DFT results

Ag3 Ba2 Ga4 Mg1 in P-4m2, No. 115
functional: DFT (r2SCAN)
ε2 at 0.5 eV excluding the intraband (Drude) term: 71
ε2 at 0.75 eV excluding the intraband (Drude) term: 37
ε2 at 1 eV excluding the intraband (Drude) term: 33
ε2 at 1.25 eV excluding the intraband (Drude) term: 27
ε2 at 1.5 eV excluding the intraband (Drude) term: 22
ε2 at 2 eV excluding the intraband (Drude) term: 12